Computed values

Crystal	Space group	Method	Result
SrCaNi<sub>4</sub>Sn<sub>2</sub>	P-6m2, No. 187	r²SCAN	average DOS within approximately ±0.4 eV of the Fermi level 0.599 states/eV per atom
MnRu3Ir2	P2/m	AM05	average DOS within approximately ±0.4 eV of the Fermi level 1.029 states/eV per atom; spin polarization near E<sub>F</sub> 2.31 %; maximum spin magnetic moment on a single atom 1.692 μB